First-principles data

With r2SCAN, we obtain for Al1 Ga4 Zn1 (C2/c, monoclinic) an energy above hull of 115 meV/atom, a cohesive energy of 2.62 eV/atom, a states at Fermi level of 0.36 per eV per atom, an unenhanced Sommerfeld coefficient of 5.04 mJ/(mol K²) and a density of 5.87 g/cm³.
Calculations on the (001) surface plane of Ge1 Ni1 (P4/nmm, tetragonal) (19.2 Å film) with PBEsol+DMFT yield an electronic heat capacity coefficient γ of 3.554 mJ/(mol K²).
Calculations on Ag2 Bi2 Ca1 (Cmcm, orthorhombic) with r2SCAN+rVV10 yield an energy above hull of 51 meV/atom, a cohesive energy of 3.07 eV/atom, a states at Fermi level of 0.45 per eV per atom, an unenhanced Sommerfeld coefficient of 5.35 mJ/(mol K²), a density of 8.98 g/cm³ and a formation energy with spin-orbit coupling of -0.340 eV/atom.
With r2SCAN, we obtain for NdCr2Si2 (I4/mmm) an energy above hull of 0.0 meV/atom, a states at Fermi level of 0.42 per eV per atom, an unenhanced Sommerfeld coefficient of 4.95 mJ/(mol K²), a density of 5.63 g/cm³ and a net moment without 4f moments of 0.00 μB per formula unit.